Simulation summary

[HSE06] Al2GeN4Zn (space group I-42m): theoretical electronic band gap = 4.28 eV